Crystal	Space group	System	measured	Theory	Remark	Result
Pt	Fm-3m	+3% uniaxial strain along [110]	unstrained Pt (Fm-3m): electron–phonon coupling constant 0.6 (empirical, from tunnelling, Tc and specific heat)	PBEsol	-	electron-phonon interaction constant lambda 0.559; mean free path le of conduction electrons at 300 K 5.934 nm
AlB2-type ZrB2	P6/mmm	+0.5% biaxial strain in the (10-10) plane	-	PBEsol	-	electron-phonon interaction constant lambda 0.116; mean free path le of conduction electrons at 300 K 49.33 nm
AuIn2	Fm-3m	-	-	r²SCAN	-	electron-phonon interaction constant lambda 0.406; mean free path le of conduction electrons at 300 K 15.28 nm
B2 MgY	Pm-3m	+2.4% uniaxial strain along [110]	-	PBEsol	doubtful	electron-phonon interaction constant lambda 0.499
Li	Fm-3m	-	Li (phase not stated): electron–phonon coupling constant 0.25 (point-contact (transport-like) lambda, free-electron model, point-contact spectroscopy)	PBEsol	-	electron-phonon interaction constant lambda 0.381; mean free path le of conduction electrons at 300 K 10.49 nm
NaCl-type ScAs	-	-	-	PBEsol	-	electron-phonon interaction constant lambda 0.118; mean free path le of conduction electrons at 300 K 27.75 nm
SrCd	Pm-3m	+1.12% shear strain between [001] and [110]	-	PBEsol	-	electron-phonon interaction constant lambda 0.342; mean free path le of conduction electrons at 300 K 7.923 nm
B2 TiRu	-	at 4.5 GPa	-	r²SCAN	-	electron-phonon interaction constant lambda 0.129; mean free path le of conduction electrons at 300 K 38.08 nm
B2 TaMo	-	-	-	r²SCAN	-	electron-phonon interaction constant lambda 0.272; mean free path le of conduction electrons at 300 K 15.61 nm
rock-salt YS	-	-	-	PBEsol	doubtful	electron-phonon interaction constant lambda 0.602
rock-salt ScSe	-	-	-	PBEsol	doubtful	electron-phonon interaction constant lambda 1.100; mean free path le of conduction electrons at 300 K 2.043 nm
body-centered cubic Mo	-	+3% shear strain between [110] and [001]	unstrained Mo (bcc, Im-3m): electron–phonon coupling constant 0.41 (by McMillan's formula, from McMillan equation with mu* = 0.13)	r²SCAN	-	electron-phonon interaction constant lambda 0.421; mean free path le of conduction electrons at 300 K 13.20 nm
ZrMo	Pm-3m	on the lattice of TiMo	-	PBEsol	-	electron-phonon interaction constant lambda 1.350; mean free path le of conduction electrons at 300 K 3.242 nm
fluorite-type ScH2	Fm-3m	-	-	PBEsol	-	electron-phonon interaction constant lambda 0.248; mean free path le of conduction electrons at 300 K 11.52 nm
cubic Laves phase LaAl2	Fd-3m	-	-	r²SCAN	-	electron-phonon interaction constant lambda 0.660; mean free path le of conduction electrons at 300 K 4.348 nm
fcc Cu	-	-	electron–phonon coupling constant 0.08 (femtosecond pump-probe reflectivity)	PBEsol	-	electron-phonon interaction constant lambda 0.118; mean free path le of conduction electrons at 300 K 40.45 nm